Simulation summary

r2SCAN predicts that CaWN$_3$ (No. 1) has a volume of the conventional unit cell (Z = 2) of 135.1 Å³.

r2SCAN predicts that Hg2As3P (Pc) has a unit cell volume of 315.6 Å³ and a number of atoms in the cell of 12.

r2SCAN+U gives AlWO$_4$ (No. 11) a volume of the unit cell of 277.9 Å³ and a number of formula units Z of 4.

r2SCAN+U gives CoFeRhO$_4$ (No. 91) a unit cell volume (Z = 4) of 304.6 Å³.

LDA predicts that KAgZnS2 (P2/c) has a unit cell volume of 223.4 Å³ and a number of atoms in the cell of 10.

r2SCAN gives ZrOsBe$_4$ (No. 216) a cell volume V of 266.2 Å³ and a number of atoms in the cell of 24.

r2SCAN predicts that Mg$_2$Hg$_2$SSe$_3$ (No. 160) has a unit cell volume (hexagonal axes) of 647.4 Å³, a number of formula units Z of 3 and a volume per atom of 26.97 Å³.

r2SCAN predicts that YbNi2Ge2 (I4/mmm) has a unit cell volume (Z = 2) of 159.1 Å³ and a volume per atom of 15.91 Å³.

PBE predicts that Pb2ZrSnO6 (P4/mmm) has a unit cell volume (10 atoms) of 144.6 Å³.

PBE predicts that PdPtSn$_8$ (No. 21) has a volume of the unit cell (20 atoms) of 508.3 Å³.

r2SCAN+D3 predicts that dipotassium trimolybdate (K$_2$Mo$_3$O$_{10}$) (No. 15) has a cell volume (Z = 4) of 949.8 Å³.

r2SCAN gives PaUTi (No. 12) a conventional cell volume (12 atoms) of 241.0 Å³.

AM05 gives AgCd2AlSe4 (Cm) a unit-cell volume of 421.0 Å³, a number of atoms in the cell of 16 and a volume per atom of 26.31 Å³.

vdW-DF-cx predicts that Zr$_2$WSi$_2$ (No. 127) has a volume of the unit cell (10 atoms) of 168.0 Å³.

SevenNet-0 (machine-learned potential) gives Sc$_2$PbZrO$_6$ (No. 123) a conventional cell volume of 130.1 Å³ and a number of formula units Z of 1.

r2SCAN gives WGa (C2/m) a unit cell volume (Z = 68) of 2482 Å³.

r2SCAN gives BaMoRuAs2 (I-4m2) a unit cell volume of 220.7 Å³ and a number of atoms in the cell of 10.

PBEsol predicts that copper(II) oxide (CuO) (No. 131) has a unit cell volume (4 atoms) of 42.83 Å³.

r2SCAN gives ordered V$_3$In$_{0.5}$Ga$_{0.5}$ (No. 200) a conventional cell volume of 119.9 Å³, a number of atoms in the cell of 8 and a volume per atom of 14.99 Å³.

PBEsol predicts that ordered Ta$_{0.6}$Nb$_{0.4}$P (No. 8) has a unit cell volume (20 atoms) of 310.0 Å³ and a volume per atom of 15.50 Å³.

optB88-vdW gives Ca$_3$LaGe$_8$ (No. 115) a unit cell volume (Z = 1) of 299.9 Å³.

AM05 gives Sc2FeTl4Sn2 (I4/mmm) a unit-cell volume (Z = 2) of 422.8 Å³ and a volume per atom of 23.49 Å³.

PET-MAD-S 1.6 (machine-learned potential) predicts that Mg5Zn3 (Cmmm) has a unit cell volume of 296.0 Å³ and a number of formula units Z of 2.

HSE06 predicts that ScInN$_2$ (No. 38) has a cell volume of 286.2 Å³ and a number of formula units Z of 6.